Simulation summary

| formula | symmetry | case | theory | result |
|---|---|---|---|---|
| Li2O | P42/mnm | -1.2% biaxial strain in the (110) plane | rigid-ion Morse (force field) | energy relative to the unstrained cell 2.502 meV/atom; mean in-plane stress, positive in tension -3.457 GPa |
| NbAs | I41md | +1.5% shear strain between [100] and [001] | mBEEF | energy relative to the unstrained cell 0.725 meV/atom; shear stress 1.095 GPa |
| CuAgAl2Te4 | P1 | +3% biaxial strain in the (001) plane | r²SCAN | energy relative to the unstrained cell 13.53 meV/atom; mean in-plane stress, positive in tension 2.441 GPa |
| ScRhZn4 | F-43m | +1.2% uniaxial strain along [001] | r²SCAN | energy relative to the unstrained cell 1.380 meV/atom; uniaxial stress, positive in tension 2.551 GPa |